First-principles data

NbFeRuIr intermetallic (Pmmm) was studied in r²SCAN, where its volume equals 14.3 Å^3/atom.